Computed values

* BaScGe (P4/nmm, tetragonal): DFT (r2SCAN) (remark: metallic, and in good metals electrons carry most of the heat) bulk/shear modulus ratio 2.09, longitudinal sound velocity 3.63 km s⁻¹, transverse sound velocity 1.96 km s⁻¹, Debye sound velocity vD 2.19 km s⁻¹, characteristic Debye temperature Θ 210 K, lower limit of lattice thermal conductivity 0.44 W/(m K)
* Al2S3 (R-3c, rhombohedral): DFT (r2SCAN) bulk/shear modulus ratio 1.78, longitudinal sound velocity 8.01 km s⁻¹, transverse sound velocity 4.54 km s⁻¹, Debye sound velocity vD 5.05 km s⁻¹, characteristic Debye temperature Θ 582 K, lower limit of lattice thermal conductivity 1.4 W/(m K)
* Y6NiSe5 (C2/m, monoclinic): DFT (r2SCAN) (remark: metallic, and in good metals electrons carry most of the heat) bulk/shear modulus ratio 1.49, longitudinal sound velocity 4.73 km s⁻¹, transverse sound velocity 2.81 km s⁻¹, Debye sound velocity vD 3.12 km s⁻¹, characteristic Debye temperature Θ 321 K, lower limit of lattice thermal conductivity 0.69 W/(m K)
* Y2RhSi3 (Fmmm, orthorhombic): DFT (r2SCAN) (remark: metallic, and in good metals electrons carry most of the heat) bulk/shear modulus ratio 1.59, longitudinal sound velocity 6.30 km s⁻¹, transverse sound velocity 3.68 km s⁻¹, Debye sound velocity vD 4.09 km s⁻¹, characteristic Debye temperature Θ 454 K, lower limit of lattice thermal conductivity 1.1 W/(m K)
* Ca6PtO8 (Fm-3m, cubic): DFT (r2SCAN) bulk/shear modulus ratio 1.68, longitudinal sound velocity 6.76 km s⁻¹, transverse sound velocity 3.90 km s⁻¹, Debye sound velocity vD 4.33 km s⁻¹, characteristic Debye temperature Θ 534 K, lower limit of lattice thermal conductivity 1.4 W/(m K)
* Sr2SeF2 (I4/mmm): DFT (r2SCAN) bulk/shear modulus ratio 2.16, longitudinal sound velocity 4.36 km s⁻¹, transverse sound velocity 2.33 km s⁻¹, Debye sound velocity vD 2.60 km s⁻¹, characteristic Debye temperature Θ 283 K, lower limit of lattice thermal conductivity 0.67 W/(m K)
* SrCu2Ag3 (P6/mmm, hexagonal): DFT (r2SCAN) (remark: metallic, and in good metals electrons carry most of the heat) bulk/shear modulus ratio 2.70, longitudinal sound velocity 3.91 km s⁻¹, transverse sound velocity 1.95 km s⁻¹, Debye sound velocity vD 2.18 km s⁻¹, characteristic Debye temperature Θ 242 K, lower limit of lattice thermal conductivity 0.60 W/(m K)
* Na4Ti5O12 (C2/m, monoclinic): DFT (r2SCAN) bulk/shear modulus ratio 1.61, longitudinal sound velocity 6.88 km s⁻¹, transverse sound velocity 4.01 km s⁻¹, Debye sound velocity vD 4.45 km s⁻¹, characteristic Debye temperature Θ 585 K, lower limit of lattice thermal conductivity 1.6 W/(m K)
* GdFe2Si2 (I4/mmm, tetragonal): DFT (r2SCAN) (remark: metallic, and in good metals electrons carry most of the heat) bulk/shear modulus ratio 1.69, longitudinal sound velocity 5.74 km s⁻¹, transverse sound velocity 3.30 km s⁻¹, Debye sound velocity vD 3.67 km s⁻¹, characteristic Debye temperature Θ 435 K, lower limit of lattice thermal conductivity 1.1 W/(m K)
* Y3Ag4AsS8 (R-3m, rhombohedral): DFT (r2SCAN) bulk/shear modulus ratio 4.15, longitudinal sound velocity 4.29 km s⁻¹, transverse sound velocity 1.83 km s⁻¹, Debye sound velocity vD 2.07 km s⁻¹, characteristic Debye temperature Θ 224 K, lower limit of lattice thermal conductivity 0.58 W/(m K)
* BaB2O3(OH)2 (P2/c, monoclinic): DFT (r2SCAN) bulk/shear modulus ratio 2.12, longitudinal sound velocity 6.10 km s⁻¹, transverse sound velocity 3.28 km s⁻¹, Debye sound velocity vD 3.66 km s⁻¹, characteristic Debye temperature Θ 508 K, lower limit of lattice thermal conductivity 1.5 W/(m K)
* PdGeSe4 (P2/m, monoclinic): r²SCAN+rVV10 bulk/shear modulus ratio 1.67, longitudinal sound velocity 3.27 km s⁻¹, transverse sound velocity 1.89 km s⁻¹, Debye sound velocity vD 2.10 km s⁻¹, characteristic Debye temperature Θ 221 K, lower limit of lattice thermal conductivity 0.49 W/(m K)
* PdAu2Ga2 (C2/m): DFT (r2SCAN) (remark: metallic, and in good metals electrons carry most of the heat) bulk/shear modulus ratio 4.56, longitudinal sound velocity 3.37 km s⁻¹, transverse sound velocity 1.39 km s⁻¹, Debye sound velocity vD 1.57 km s⁻¹, characteristic Debye temperature Θ 185 K, lower limit of lattice thermal conductivity 0.53 W/(m K)
* C18H12Lu2O14 (P-1, triclinic): r²SCAN+rVV10 bulk/shear modulus ratio 2.38, longitudinal sound velocity 4.42 km s⁻¹, transverse sound velocity 2.30 km s⁻¹, Debye sound velocity vD 2.57 km s⁻¹, characteristic Debye temperature Θ 351 K, lower limit of lattice thermal conductivity 1.1 W/(m K)
* V6W5Cr (Immm, orthorhombic): DFT (r2SCAN) (remark: metallic, and in good metals electrons carry most of the heat) bulk/shear modulus ratio 3.00, longitudinal sound velocity 5.09 km s⁻¹, transverse sound velocity 2.44 km s⁻¹, Debye sound velocity vD 2.75 km s⁻¹, characteristic Debye temperature Θ 338 K, lower limit of lattice thermal conductivity 0.95 W/(m K)
* Mo2FeB2 (Immm, orthorhombic): DFT (r2SCAN) (remark: metallic, and in good metals electrons carry most of the heat) bulk/shear modulus ratio 1.53, longitudinal sound velocity 7.86 km s⁻¹, transverse sound velocity 4.64 km s⁻¹, Debye sound velocity vD 5.14 km s⁻¹, characteristic Debye temperature Θ 702 K, lower limit of lattice thermal conductivity 2.0 W/(m K)
* Na2Mg(SeO4)2·2H2O (P-1, triclinic): DFT (r2SCAN) bulk/shear modulus ratio 1.80, longitudinal sound velocity 4.99 km s⁻¹, transverse sound velocity 2.82 km s⁻¹, Debye sound velocity vD 3.14 km s⁻¹, characteristic Debye temperature Θ 423 K, lower limit of lattice thermal conductivity 1.2 W/(m K)
* Y5RuAu4 (P4/mmm, tetragonal): DFT (r2SCAN) (remark: metallic, and in good metals electrons carry most of the heat) bulk/shear modulus ratio 2.74, longitudinal sound velocity 3.85 km s⁻¹, transverse sound velocity 1.91 km s⁻¹, Debye sound velocity vD 2.14 km s⁻¹, characteristic Debye temperature Θ 227 K, lower limit of lattice thermal conductivity 0.54 W/(m K)
* Ba2RuO3 (Immm, orthorhombic): DFT (r2SCAN) bulk/shear modulus ratio 2.60, longitudinal sound velocity 4.70 km s⁻¹, transverse sound velocity 2.37 km s⁻¹, Debye sound velocity vD 2.66 km s⁻¹, characteristic Debye temperature Θ 304 K, lower limit of lattice thermal conductivity 0.78 W/(m K)
* C14H16N2O6Zn (P21/c, monoclinic): r²SCAN+rVV10 bulk/shear modulus ratio 2.53, longitudinal sound velocity 4.36 km s⁻¹, transverse sound velocity 2.22 km s⁻¹, Debye sound velocity vD 2.49 km s⁻¹, characteristic Debye temperature Θ 357 K, lower limit of lattice thermal conductivity 1.1 W/(m K)
* matlockite PbClF: DFT (r2SCAN) bulk/shear modulus ratio 2.59, longitudinal sound velocity 3.41 km s⁻¹, transverse sound velocity 1.72 km s⁻¹, Debye sound velocity vD 1.93 km s⁻¹, characteristic Debye temperature Θ 210 K, lower limit of lattice thermal conductivity 0.51 W/(m K)
* LaGe3 (R-3m): DFT (r2SCAN) (remark: metallic, and in good metals electrons carry most of the heat) bulk/shear modulus ratio 2.08, longitudinal sound velocity 4.14 km s⁻¹, transverse sound velocity 2.24 km s⁻¹, Debye sound velocity vD 2.50 km s⁻¹, characteristic Debye temperature Θ 266 K, lower limit of lattice thermal conductivity 0.61 W/(m K)
* Sr3Ta4O12F2 (R-3m, rhombohedral): DFT (r2SCAN) bulk/shear modulus ratio 1.48, longitudinal sound velocity 6.34 km s⁻¹, transverse sound velocity 3.78 km s⁻¹, Debye sound velocity vD 4.18 km s⁻¹, characteristic Debye temperature Θ 516 K, lower limit of lattice thermal conductivity 1.3 W/(m K)
* Ca3RhO6 (R-3, rhombohedral): DFT (r2SCAN) bulk/shear modulus ratio 2.48, longitudinal sound velocity 6.70 km s⁻¹, transverse sound velocity 3.43 km s⁻¹, Debye sound velocity vD 3.85 km s⁻¹, characteristic Debye temperature Θ 479 K, lower limit of lattice thermal conductivity 1.3 W/(m K)